At the r2SCAN meta-GGA level, monoclinic K₃PdIn₂O₆ (space group C2/m) shows a hole mass 3° off the a-axis of 4.8 m_0 and a hole effective mass at 3° from the c* axis of 47 m_0.

According to r2SCAN+rVV10 with HSE06 band edges, P-3m1 SrMg2Bi2(0001) on I-42d AgAlSe2(110) has a valence-band edge of SrMg₂Bi₂ above that of AgAlSe₂ of 1.87 eV and a conduction-band edge of SrMg₂Bi₂ above that of AgAlSe₂ of 0.126 eV.

According to r2SCAN+U, tetragonal InSnMoO₆ (space group P4₂nm) has a 11 component of the elastic stiffness tensor in Voigt notation of 266 GPa, a 12 component of the elastic stiffness tensor in Voigt notation of 181 GPa, a 13 component of the elastic stiffness tensor in Voigt notation of 159 GPa, a 33 component of the elastic stiffness tensor in Voigt notation of 402 GPa, a 44 component of the elastic stiffness tensor in Voigt notation of 95.2 GPa and a 66 component of the elastic stiffness tensor in Voigt notation of 188 GPa.

At the HSE06 hybrid DFT level, substitutional fluorine on the tellurium site in tetragonal AgInGeTe₄ (space group I-4) shows a transition level ε(+1/-1) measured from the VBM of 0.66 eV and a transition level ε(+1/-1) measured down from the CBM of 0.69 eV.

At the r2SCAN+U level, monoclinic LiCu(SO₄)(OH) (space group P2₁/m) shows a ΔH_f of -1.55 eV/atom.

According to r2SCAN+rVV10, monoclinic Y₆CS₂ (space group C2/m) has a v_F,rms of 2.38 ×10⁵ m/s and a largest intraband plasma frequency of 2.26 eV.

At the r2SCAN with HSE06 band edges level, substitutional selenium on the oxygen site in monoclinic HfO₂ (space group P2₁/c) (Wyck. 4e, frac. coords 0.43 0.17 0.66, defect's lowest-energy growth limit) (remark: further charges may be stable) shows an energy of formation for net charge -2 with the electron chemical potential at the VBM of 14.30 eV.

According to r2SCAN+U, Li4MnHfO6 (space group C2) has a Bader partial charge averaged over Li sites of 0.90 e, a Bader partial charge averaged over Mn sites of 1.96 e, a Bader partial charge averaged over Hf sites of 2.64 e and a Bader partial charge averaged over O sites of -1.37 e.

At the PBEsol+DMFT level, orthorhombic V₂Pd₂GeSi (space group Pmc2₁) shows a largest paramagnetic-state d-shell local moment at long times of 1.222 μ_B, a largest instantaneous d-shell magnetic moment of 2.270 μ_B and a m*/m_band of 2.313.

At the r2SCAN + SOC level, tetragonal Hf₂CrNi₉ (space group P4/mmm) shows a magneto-crystalline anisotropy energy density K_MCA of -0.51 MJ/m³, a magnetocrystalline anisotropy energy of -0.46 meV per magnetic atom and a spin magnetization of 0.20 T.

According to r2SCAN meta-GGA, tetragonal Sr₂Mg₄Sn₃Ge (space group P-4m2) has a Re(ε) at 633 nm of 13 and an imaginary permittivity ε″ at 633 nm of 12.

At the r2SCAN meta-GGA level, orthorhombic Ag₂GeTeSe₂ (space group Cmc2₁) shows a magnetic moment per atom of 0.00 μ_B/atom.

At the HSE06 hybrid DFT level, RbVCl3 (space group P63/mmc) shows a theoretical band-gap energy of 4.38 eV.

At the r2SCAN meta-GGA level, tetragonal BaScGe (space group P4/nmm) shows a T_C of 258 K, a mean-field transition temperature T_MF of 417 K, a paramagnetic Curie–Weiss temperature of 417 K and a magnon energy bandwidth of 454 meV.

According to EAM (force field), orthorhombic TaPt (space group Pmma) (uniaxially strained by +1% along [001]) (remark: doubtful: it relaxed to a cell whose proportions differ from the given one's by over 8%) has a lowest optical-branch frequency at the BZ center (negative for an imaginary mode) of -67.80 cm-1.

According to r2SCAN meta-GGA, tetragonal SrMgZnGa₂ (space group I-4m2) has an interband contribution to ε_2 at 0.5 eV of 25, an interband contribution to ε_2 at 0.75 eV of 18, an interband contribution to ε_2 at 1 eV of 13, an interband contribution to ε_2 at 1.25 eV of 12, an interband contribution to ε_2 at 1.5 eV of 14 and an interband contribution to ε_2 at 2 eV of 21.

According to HSE06 hybrid DFT, monoclinic SrTiF₅ (space group P2₁/c) has a size of the largest magnetic moment inside any titanium atomic sphere of 0.70 μ_B.

According to evGW@r2SCAN, tetragonal MgAg₂HfTe₄ (space group I-42m) has a theoretical band-gap energy of 2.38 eV.

According to r2SCAN+rVV10, triclinic HgUI₆ (space group P-1) has a formation energy relative to the convex hull of 28 meV per atom, a cohesive energy per atom of 2.69 eV/atom, a crystal density of 5.93 g/cm³ and a SOC-corrected formation energy of -0.747 eV/atom.

At the AM05 level, Hf3B2N (space group P-3m1) (+2.4% uniaxial strain along [0001]) shows a near-Fermi-level density of states (DOS, window half-width ≈ 0.2 eV) of 0.343 states/eV per atom.

At the r2SCAN+rVV10 level, monoclinic In₄Sn₂Bi₅ (space group C2/m) shows a spectral extent of optical hyperbolicity of 0.00 eV and a mean imaginary part of the interband dielectric function from 800 to 2500 nm of 76.

According to r2SCAN+U, monoclinic Ti₃O₅ (space group C2/m) has a specific heat c_v at 298 K of 0.672 kJ/(kg K).

At the r2SCAN meta-GGA level, X2-Sc2SiO5 (space group C2/c) (at 600 K) shows a lattice thermal conductivity of 2.4 W m-1 K-1, a lattice thermal conductivity without isotope scattering of 2.4 W m-1 K-1, a lattice thermal conductivity of a polycrystal with 100 nm grains of 2.2 W m-1 K-1, a lattice component of thermal diffusivity of 0.76 mm²/s, a heat capacity at constant volume (C_v) of 3.15 MJ/(m³ K) and a heat-capacity-weighted anharmonic linewidth-to-frequency ratio in percent of 5.8.

According to r2SCAN+U, orthorhombic VSb₂O₅ (space group Pnma) has a ΔH_f of -1.87 eV/atom.

According to r2SCAN+U, tetragonal ZnMnWO₆ (space group P4₂nm) has a magnetic moment per atom of 0.00 μ_B/atom.

At the r2SCAN meta-GGA level, monoclinic NiRu₃P₄ (space group Pm) (remark: metallic, and in good metals electrons carry most of the heat) shows a bulk/shear modulus ratio of 2.14, a longitudinal sound velocity of 6.57 km/s, a transverse wave speed c_T of 3.53 km/s, an average sound velocity of 3.94 km/s, a Debye temperature (Θ_D) of 495 K and a glass limit of κ_lat of 1.4 W m-1 K-1.

At the HSE06 + SOC level, electrons in Sr3SnSe4 (space group Pmm2) shows a peak thermoelectric power factor per relaxation time at 900 K for a thermopower magnitude of 100 μV/K or more of 14 ×10¹⁰ W/(m K² s).

According to r2SCAN with hybrid band edges, a GaN channel with a La₀.₆Zn₀.₄O₁.₃ dielectric (remark: a learned potential made the glass; this method failed a lab check: barrier for electrons) has an electron tunneling barrier of 0.788 eV.

According to r2SCAN + SOC, electrons in tetragonal Ag₂PdF₆ (space group P4₂/mnm) (remark: The undoped crystal's own electrons and holes change the coefficient by 10 μV/K or more up to 10¹⁹ per cm³ at 900 K, and the second set's often at heavier doping and lower temperature too. Those values hang on the gap, and on giving electrons and holes the same relaxation time. r2SCAN usually makes a gap too narrow) has a S at carrier concentration 1e+18 cm⁻³ and T = 600 K of -702 uV/K, a S at carrier concentration 1e+19 cm⁻³ and T = 600 K of -507 uV/K, a S at carrier concentration 1e+20 cm⁻³ and T = 600 K of -308 uV/K and a S at carrier concentration 1e+21 cm⁻³ and T = 600 K of -114 uV/K.

According to DFT (PBEsol), rhombohedral Cd₄STe₃ (space group R3m) has a lowest optical-branch frequency at the BZ center (negative for an imaginary mode) of 23.38 cm-1.

According to r2SCAN meta-GGA, cubic La₅Ru₃In₂ (space group I2₁3) has a G of 11 GPa and an elastic modulus (E) of 32 GPa.

At the r2SCAN meta-GGA level, tetragonal V₃Pd₂ (space group I4/mmm) shows a distance between nearest vanadium atoms of 2.56 angstrom and a NN V–Pd separation of 2.62 angstrom.